- BaPd2SnSb in P4/nmm: r²SCAN barium 5p occupation number per atom 6.0, occupied Ba 5p band center relative to the Fermi level -13.62 eV, palladium 4d occupation number per atom 9.4, occupied Pd 4d band center relative to the Fermi level -3.18 eV, tin 5s occupation number per atom 1.5, occupied Sn 5s band center relative to the Fermi level -7.49 eV
- TlPt2S3 in P-3m1, T = 300 K: r²SCAN lattice thermal conductivity along the a axis within a single 100 nm grain 2.4 W/mK, b-axis lattice thermal conductivity of a single 100 nm grain 2.4 W/mK, lattice thermal conductivity along the c axis within a single 100 nm grain 0.26 W/mK
- HfCoIn in Cmcm: r²SCAN magnitude of the Co quadrupole coupling constant 83.1 MHz, highest zero-field quadrupole resonance frequency of the Co nuclei 17.7 MHz, principal EFG component Vzz at the In site -14.9 ×10²¹ V/m², EFG asymmetry (In) 0.71, magnitude of the In quadrupole coupling constant 277 MHz, highest zero-field quadrupole resonance frequency of the In nuclei 44.3 MHz
- NaUO2(BO3) in Pbcm: r²SCAN E_f -2.91 eV atom⁻¹
- MnZn3O4 in P-43m: PBEsol+DMFT maximum PM-phase persistent d-shell moment 4.816 Bohr magnetons, maximum instantaneous local moment of a d shell 4.835 Bohr magnetons
- La2Mg3Pd2 in C2/m: r²SCAN stiffness coefficient c11 99.4 GPa, stiffness coefficient c12 51.5 GPa, stiffness coefficient c13 36.5 GPa, stiffness coefficient c22 79.3 GPa, stiffness coefficient c23 51.8 GPa, stiffness coefficient c33 76.1 GPa
- SrCuSeF in P4/nmm, Cu-site Mg: HSE (+/0) CTL above the VBM 2.46 eV, (+/0) CTL below the CBM 0.03 eV
- BaMgAg2V2O8 in P-3: TASK hole eff. mass (directional harmonic avg.) 2.258 m0
- NiAs-type CrSe in P63/mmc: r²SCAN frequency of the strongest Raman-active phonon 125 cm^-1
- RbSm2CuS4 in Cmcm, at 300 K: r²SCAN size of cubic forces relative to harmonic forces in per cent for classical thermal motion 21, % of heat-carrying phonon scattering from 4ph processes 14, coherences' conductivity κC as a percentage of total lattice thermal conductivity 6
- YZr2Zn3 in P4/mmm: r²SCAN ωp 2.77 eV, rms band velocity at the Fermi level 3.12 ×10⁵ m/s, ρ·λ 21.5 ×10⁻¹⁶ Ω m², smallest intraband plasma frequency 2.53 eV, largest principal plasma frequency 2.88 eV, ρ0λ along the best axis 20.5 ×10⁻¹⁶ Ω m²
- BaCa2Ru2O7 (001) in P42/mnm: r²SCAN (remark: on (001), O next to Ca, H to O) r2SCAN energy of H2O fragments coadsorbed on neighboring sites -1.40 eV
- Ba2Mn2Bi2O in P63/mmc: r²SCAN paramagnetic Curie temperature θp -422 K
- zinc-blende gallium arsenide, As-on-Ga antisite defect paired with Ga-site Zn: HSE binding energy (EF at the VBM, > 0 is attractive) 0.58 eV, binding energy (EF at midgap, > 0 is attractive) 0.40 eV, binding energy (EF at the CBM, > 0 is attractive) 0.05 eV, binding energy (neutral defects, > 0 is attractive) 1.17 eV
- Fe2Co in P-3m1: r²SCAN stiffness coefficient c11 360 GPa, stiffness coefficient c12 126 GPa, stiffness coefficient c13 111 GPa, stiffness coefficient c33 357 GPa, stiffness coefficient c44 91.9 GPa, stiffness coefficient c14 -31.1 GPa
- hafnium diselenide in P21/c: GGA-PBEsol atomic volume 22.3 A^3/atom
- PbPtO4 in I41md: GGA-PBEsol (remark: without LO-TO splitting) maximum zone-center phonon frequency (no LO-TO splitting) 721 cm^-1
- ZnSnAs2 in P-4m2, electrons: r2SCAN+SOC (remark: The undoped crystal's own electrons and holes change the coefficient by 10 μV/K or more up to 10¹⁸ per cm³ at 600 K and up to 10¹⁹ at 900 K, and the second set's often at heavier doping and lower temperature too. Those values hang on the gap, and on giving electrons and holes the same relaxation time. r2SCAN usually makes a gap too narrow. HSE06 gives these bands a gap of 0.42 eV) absolute Seebeck coefficient S(T = 600 K) at doping level N = 1e+18 cm⁻³ -171 μV/K, absolute Seebeck coefficient S(T = 600 K) at doping level N = 1e+19 cm⁻³ -181 μV/K, absolute Seebeck coefficient S(T = 600 K) at doping level N = 1e+20 cm⁻³ -81 μV/K
- Cs2Cd3Te4 in Pnma: r2SCAN+rVV10 calculated density 5.37 g/cm3, ΔE vs. competing phases 11 meV/atom, cohesive energy of the solid 2.59 eV atom⁻¹; vs experiment: Cs2Cd3Te4 (phase not stated): density 5.54 g/cm³
- LaPd2PtB in P4mm: r²SCAN atomic volume 16.8 A^3/atom
- Sr4PBiO in I4mm: HSE calculated energy band gap 1.71 eV
- Y2Sc2C3 in C2/m: r²SCAN interband part of Im ε(ω) at a photon energy of 0.5 eV 4.0, interband part of Im ε(ω) at a photon energy of 0.75 eV 6.0, interband part of Im ε(ω) at a photon energy of 1 eV 16, interband part of Im ε(ω) at a photon energy of 1.25 eV 14, interband part of Im ε(ω) at a photon energy of 1.5 eV 11, interband part of Im ε(ω) at a photon energy of 2 eV 11
- ordered Mg0.5Zn1.5Cu in Cmcm: r²SCAN atomic volume 15.0 A^3/atom
- Fe5Co3 in Pmmm: r²SCAN interband part of Im ε(ω) at a photon energy of 3 eV 19, interband part of Im ε(ω) at a photon energy of 5 eV 5.1